First-principles data

- Pd2Pt3Cu2 [C2/m]: r²SCAN energy above the convex hull 20 meV atom⁻¹, E_coh 4.82 eV atom⁻¹, electronic density of states at the Fermi level N(E_F) 1.07 per eV per atom, unenhanced Sommerfeld coefficient γ 17.71 mJ/(mol K²), D_calc 15.47 g/cm³, ΔE_f with SOC -0.105 eV atom⁻¹
- monoclinic Ca3Mg2Au4 [C2/m, monoclinic]: r²SCAN energy above the convex hull 35 meV atom⁻¹, E_coh 3.31 eV atom⁻¹, electronic density of states at the Fermi level N(E_F) 0.50 per eV per atom, unenhanced Sommerfeld coefficient γ 10.53 mJ/(mol K²), D_calc 7.46 g/cm³, ΔE_f with SOC -0.726 eV atom⁻¹
- tetragonal EuScAs [I4/mmm, tetragonal]: r²SCAN energy above the convex hull 0.0 meV atom⁻¹, E_coh 4.20 eV atom⁻¹, electronic density of states at the Fermi level N(E_F) 0.55 per eV per atom, unenhanced Sommerfeld coefficient γ 3.87 mJ/(mol K²), D_calc 6.13 g/cm³
- YCu2F6 [C2/m]: r2SCAN+U energy above the convex hull 127 meV atom⁻¹, electronic density of states at the Fermi level N(E_F) 0.42 per eV per atom, unenhanced Sommerfeld coefficient γ 8.91 mJ/(mol K²), D_calc 4.49 g/cm³